DFT results

formula  space group  method  result
monoclinic Bi₅SnPt₃  P2/m  r²SCAN+rVV10  distance to the convex hull 16 meV/atom; cohesive energy (E_coh) 4.14 eV atom⁻¹; DOS at E_F 0.32 per eV per atom; unrenormalised electronic heat capacity coefficient 6.75 mJ/(mol K²); volumetric mass density 12.49 g/cm3; formation energy E_f calculated with spin–orbit coupling (SOC) -0.242 eV atom⁻¹
tetragonal Ru₂AcSi₂  I4/mmm  r2SCAN  distance to the convex hull 0.0 meV/atom; cohesive energy (E_coh) 5.98 eV atom⁻¹; DOS at E_F 0.31 per eV per atom; unrenormalised electronic heat capacity coefficient 3.65 mJ/(mol K²); volumetric mass density 8.48 g/cm3; formation energy E_f calculated with spin–orbit coupling (SOC) -0.896 eV atom⁻¹
cubic Cr₄VTa  F4̄3m  r2SCAN  distance to the convex hull 205 meV/atom; cohesive energy (E_coh) 4.28 eV atom⁻¹; DOS at E_F 1.02 per eV per atom; unrenormalised electronic heat capacity coefficient 14.34 mJ/(mol K²); volumetric mass density 9.36 g/cm3; formation energy E_f calculated with spin–orbit coupling (SOC) 0.151 eV atom⁻¹
tetragonal Zn₂Pd₂Ca  I4/mmm  r2SCAN  distance to the convex hull 62 meV/atom; cohesive energy (E_coh) 3.22 eV atom⁻¹; DOS at E_F 0.40 per eV per atom; unrenormalised electronic heat capacity coefficient 4.70 mJ/(mol K²); volumetric mass density 6.96 g/cm3
tetragonal Sn₄ZnAg₃Ca₂  P4̄m2  r2SCAN  distance to the convex hull 43 meV/atom; cohesive energy (E_coh) 3.03 eV atom⁻¹; DOS at E_F 0.30 per eV per atom; unrenormalised electronic heat capacity coefficient 7.0 mJ/(mol K²); volumetric mass density 6.55 g/cm3; formation energy E_f calculated with spin–orbit coupling (SOC) -0.307 eV atom⁻¹
monoclinic BiSr₃O₆  P2₁/c  r2SCAN  distance to the convex hull 81 meV/atom; cohesive energy (E_coh) 4.66 eV atom⁻¹; DOS at E_F 0.38 per eV per atom; unrenormalised electronic heat capacity coefficient 9.0 mJ/(mol K²); volumetric mass density 5.86 g/cm3; formation energy E_f calculated with spin–orbit coupling (SOC) -2.143 eV atom⁻¹
tetragonal Rh₄Y₂Ge₃Sb  P4̄m2  r2SCAN  distance to the convex hull 85 meV/atom; cohesive energy (E_coh) 5.28 eV atom⁻¹; DOS at E_F 0.40 per eV per atom; unrenormalised electronic heat capacity coefficient 9.4 mJ/(mol K²); volumetric mass density 8.44 g/cm3; formation energy E_f calculated with spin–orbit coupling (SOC) -0.859 eV atom⁻¹
tetragonal Co₄Ca₂Ge₃P  P4mm  r2SCAN  distance to the convex hull 0.0 meV/atom; cohesive energy (E_coh) 4.33 eV atom⁻¹; DOS at E_F 0.40 per eV per atom; unrenormalised electronic heat capacity coefficient 9.5 mJ/(mol K²); volumetric mass density 6.05 g/cm3
tetragonal AlPtNb₂  P4/mmm  r2SCAN  distance to the convex hull 80 meV/atom; cohesive energy (E_coh) 6.11 eV atom⁻¹; DOS at E_F 0.67 per eV per atom; unrenormalised electronic heat capacity coefficient 6.32 mJ/(mol K²); volumetric mass density 10.38 g/cm3; formation energy E_f calculated with spin–orbit coupling (SOC) -0.579 eV atom⁻¹
monoclinic IrY₃Ca  P2₁/m  r2SCAN  distance to the convex hull 48 meV/atom; cohesive energy (E_coh) 4.75 eV atom⁻¹; DOS at E_F 0.84 per eV per atom; unrenormalised electronic heat capacity coefficient 9.85 mJ/(mol K²); volumetric mass density 5.43 g/cm3; formation energy E_f calculated with spin–orbit coupling (SOC) -0.424 eV atom⁻¹
TlNiPuS3  Cmcm  r2SCAN  distance to the convex hull 19 meV/atom; cohesive energy (E_coh) 4.31 eV atom⁻¹; DOS at E_F 0.27 per eV per atom; unrenormalised electronic heat capacity coefficient 3.84 mJ/(mol K²); volumetric mass density 7.05 g/cm3; formation energy E_f calculated with spin–orbit coupling (SOC) -1.147 eV atom⁻¹
Pu3O4Te  P4/mmm  r2SCAN  distance to the convex hull 0.0 meV/atom; cohesive energy (E_coh) 6.10 eV atom⁻¹; DOS at E_F 0.77 per eV per atom; unrenormalised electronic heat capacity coefficient 14.56 mJ/(mol K²); volumetric mass density 10.87 g/cm3; formation energy E_f calculated with spin–orbit coupling (SOC) -3.197 eV atom⁻¹
tetragonal Sn₆Co₄Hf  I4̄2m  r2SCAN  distance to the convex hull 165 meV/atom; cohesive energy (E_coh) 4.05 eV atom⁻¹; DOS at E_F 0.47 per eV per atom; unrenormalised electronic heat capacity coefficient 12.1 mJ/(mol K²); volumetric mass density 9.30 g/cm3; formation energy E_f calculated with spin–orbit coupling (SOC) 0.025 eV atom⁻¹
Rb2Ce3S6  C2/m  r²SCAN+rVV10  distance to the convex hull 21 meV/atom; cohesive energy (E_coh) 5.11 eV atom⁻¹; DOS at E_F 1.26 per eV per atom; unrenormalised electronic heat capacity coefficient 32.6 mJ/(mol K²); volumetric mass density 3.76 g/cm3
tetragonal Zn₅AgCo₂Sc₂  P4/mbm  r2SCAN  distance to the convex hull 94 meV/atom; cohesive energy (E_coh) 2.95 eV atom⁻¹; DOS at E_F 0.49 per eV per atom; unrenormalised electronic heat capacity coefficient 11.5 mJ/(mol K²); volumetric mass density 7.02 g/cm3
orthorhombic MoW₃Na₂K₂O₁₂  Amm2  r²SCAN+U  distance to the convex hull 31 meV/atom; DOS at E_F 0.06 per eV per atom; unrenormalised electronic heat capacity coefficient 2.8 mJ/(mol K²); volumetric mass density 6.59 g/cm3; density of states at the Fermi energy including spin-orbit interaction 0.06 per eV per atom
orthorhombic Rh₅NiMg₆  Immm  r2SCAN  distance to the convex hull 6 meV/atom; cohesive energy (E_coh) 3.93 eV atom⁻¹; DOS at E_F 0.44 per eV per atom; unrenormalised electronic heat capacity coefficient 12.4 mJ/(mol K²); volumetric mass density 6.82 g/cm3
monoclinic Ru₃La₆Te  P2₁/m  r2SCAN  distance to the convex hull 31 meV/atom; cohesive energy (E_coh) 5.06 eV atom⁻¹; DOS at E_F 0.49 per eV per atom; unrenormalised electronic heat capacity coefficient 11.6 mJ/(mol K²); volumetric mass density 7.00 g/cm3; formation energy E_f calculated with spin–orbit coupling (SOC) -0.579 eV atom⁻¹
orthorhombic RuTa₃B₇  Cmcm  r2SCAN  distance to the convex hull 113 meV/atom; cohesive energy (E_coh) 7.25 eV atom⁻¹; DOS at E_F 0.21 per eV per atom; unrenormalised electronic heat capacity coefficient 5.4 mJ/(mol K²); volumetric mass density 11.57 g/cm3; formation energy E_f calculated with spin–orbit coupling (SOC) -0.558 eV atom⁻¹
MnFe2Ge2  Pmma  r2SCAN  distance to the convex hull 65 meV/atom; cohesive energy (E_coh) 4.11 eV atom⁻¹; DOS at E_F 0.45 per eV per atom; unrenormalised electronic heat capacity coefficient 5.25 mJ/(mol K²); volumetric mass density 7.36 g/cm3
orthorhombic Ni₁₂Co₅Fe  Cmmm  r2SCAN  distance to the convex hull 16 meV/atom; cohesive energy (E_coh) 4.70 eV atom⁻¹; DOS at E_F 0.79 per eV per atom; unrenormalised electronic heat capacity coefficient 33.3 mJ/(mol K²); volumetric mass density 9.16 g/cm3
orthorhombic Ir₂La₃Ge₇  Cmmm  r2SCAN  distance to the convex hull 70 meV/atom; cohesive energy (E_coh) 5.18 eV atom⁻¹; DOS at E_F 0.51 per eV per atom; unrenormalised electronic heat capacity coefficient 14.4 mJ/(mol K²); volumetric mass density 8.56 g/cm3; formation energy E_f calculated with spin–orbit coupling (SOC) -0.746 eV atom⁻¹
trigonal Sn₂ZrSc₃C₂  P3m1  r2SCAN  distance to the convex hull 3 meV/atom; cohesive energy (E_coh) 5.76 eV atom⁻¹; DOS at E_F 0.38 per eV per atom; unrenormalised electronic heat capacity coefficient 7.12 mJ/(mol K²); volumetric mass density 5.57 g/cm3; formation energy E_f calculated with spin–orbit coupling (SOC) -0.819 eV atom⁻¹
monoclinic InIrBa₆  C2/m  r²SCAN+rVV10  distance to the convex hull 86 meV/atom; cohesive energy (E_coh) 3.15 eV atom⁻¹; DOS at E_F 0.79 per eV per atom; unrenormalised electronic heat capacity coefficient 14.88 mJ/(mol K²); volumetric mass density 4.53 g/cm3; formation energy E_f calculated with spin–orbit coupling (SOC) -0.181 eV atom⁻¹
Mg2Pd3In2  R-3m  r2SCAN  distance to the convex hull 49 meV/atom; cohesive energy (E_coh) 3.53 eV atom⁻¹; DOS at E_F 0.31 per eV per atom; unrenormalised electronic heat capacity coefficient 5.11 mJ/(mol K²); volumetric mass density 7.66 g/cm3
tetragonal Al₄Au₃MgBa₂  P4̄m2  r2SCAN  distance to the convex hull 88 meV/atom; cohesive energy (E_coh) 3.56 eV atom⁻¹; DOS at E_F 0.57 per eV per atom; unrenormalised electronic heat capacity coefficient 13.5 mJ/(mol K²); volumetric mass density 7.08 g/cm3; formation energy E_f calculated with spin–orbit coupling (SOC) -0.540 eV atom⁻¹
La2Pd4AgSn3  P-4m2  r2SCAN  distance to the convex hull 26 meV/atom; cohesive energy (E_coh) 4.46 eV atom⁻¹; DOS at E_F 0.59 per eV per atom; unrenormalised electronic heat capacity coefficient 14.0 mJ/(mol K²); volumetric mass density 8.65 g/cm3; formation energy E_f calculated with spin–orbit coupling (SOC) -0.762 eV atom⁻¹
tetragonal ZrScS  P4/nmm  r2SCAN  distance to the convex hull 83 meV/atom; cohesive energy (E_coh) 5.56 eV atom⁻¹; DOS at E_F 0.79 per eV per atom; unrenormalised electronic heat capacity coefficient 5.61 mJ/(mol K²); volumetric mass density 4.64 g/cm3
monoclinic Sn₂Au₃Ti₄  C2/m  r2SCAN  distance to the convex hull 48 meV/atom; cohesive energy (E_coh) 4.34 eV atom⁻¹; DOS at E_F 0.33 per eV per atom; unrenormalised electronic heat capacity coefficient 7.11 mJ/(mol K²); volumetric mass density 10.47 g/cm3; formation energy E_f calculated with spin–orbit coupling (SOC) -0.415 eV atom⁻¹
tetragonal Co₂V₂Y  I4/mmm  r2SCAN  distance to the convex hull 95 meV/atom; cohesive energy (E_coh) 4.63 eV atom⁻¹; DOS at E_F 0.73 per eV per atom; unrenormalised electronic heat capacity coefficient 8.60 mJ/(mol K²); volumetric mass density 6.65 g/cm3
tetragonal Ga₅Ag₃Sr₂  P4̄m2  r2SCAN  distance to the convex hull 50 meV/atom; cohesive energy (E_coh) 2.98 eV atom⁻¹; DOS at E_F 0.34 per eV per atom; unrenormalised electronic heat capacity coefficient 8.1 mJ/(mol K²); volumetric mass density 6.44 g/cm3
Ba2PtAu3Ge4  P-4m2  r2SCAN  distance to the convex hull 55 meV/atom; cohesive energy (E_coh) 4.13 eV atom⁻¹; DOS at E_F 0.49 per eV per atom; unrenormalised electronic heat capacity coefficient 11.5 mJ/(mol K²); volumetric mass density 10.03 g/cm3; formation energy E_f calculated with spin–orbit coupling (SOC) -0.581 eV atom⁻¹